Fe3Ba2O8 [P-1] / r2SCAN+U / bulk over shear modulus 2.42 / longitudinal sound speed 5.22 km/s / transverse sound speed 2.70 km/s / mean sound speed 3.02 km/s / Debye temperature 372 K / minimum lattice thermal conductivity 1.0 W/(m K)